{"compound": "KAlBi", "space_group": "P2₁/c", "method": "r2SCAN", "unit cell volume (12 atoms) [Å³]": 421.1}
{"compound": "Hf₃Te", "space_group": "I4̄", "method": "PBEsol", "cell volume V [Å³]": 686.1, "number of atoms in the cell": 32}
{"compound": "rock-salt hafnium carbide", "method": "PBEsol", "unit cell volume [Å³]": 97.73, "number of atoms in the cell": 8, "volume per atom [Å³]": 12.22}
{"compound": "wurtz-kesterite Li₂ZnSnSe₄", "method": "PBE0", "unit cell volume (16 atoms) [Å³]": 399.0}
{"compound": "C₁₀H₈CdClN₃S", "space_group": "P1̄", "method": "r2SCAN+rVV10", "unit cell volume [Å³]": 552.5, "number of atoms in the cell": 48}
{"compound": "Pd₃CuZn₅", "space_group": "C2/m", "method": "r2SCAN", "cell volume (Z = 4) [Å³]": 492.5}
{"compound": "NaZnSO4F", "space_group": "C2/c", "method": "r2SCAN+D3(BJ)-ATM", "unit cell volume (Z = 4) [Å³]": 365.8}
{"compound": "KLi₂Fe₆Ge₄", "space_group": "P6/mmm", "method": "r2SCAN", "volume of the unit cell (Z = 1) [Å³]": 204.6}
{"compound": "VCu", "space_group": "P4/mmm", "method": "HISS", "volume of the unit cell [Å³]": 24.78, "number of atoms in the cell": 2}
{"compound": "fcc iron", "method": "EAM (force field)", "remark": "not the ground state", "conventional cell volume (4 atoms) [Å³]": 47.77}
{"compound": "MgZnO₂", "space_group": "Cm", "method": "PBEsol", "volume of the unit cell [Å³]": 284.7, "number of formula units Z": 6}
{"compound": "trirutile Ta₂VO₆", "method": "HISS", "remark": "not the ground state", "unit cell volume [Å³]": 207.4, "number of formula units Z": 2, "volume per atom [Å³]": 11.52}
{"compound": "Ti11IrO24", "space_group": "C2", "method": "r2SCAN+U", "conventional cell volume (Z = 2) [Å³]": 830.9, "volume per atom [Å³]": 11.54}
{"compound": "HfGe₅N₈", "space_group": "I4̄", "method": "PBEsol", "unit cell volume (Z = 2) [Å³]": 334.3}
{"compound": "hafnium silicate", "space_group": "F4̄3m", "method": "r2SCAN", "volume of the conventional unit cell (24 atoms) [Å³]": 550.8}
{"compound": "Mg3Hg12RuSe16", "space_group": "Cm", "method": "r2SCAN+rVV10", "conventional cell volume (64 atoms) [Å³]": 1773}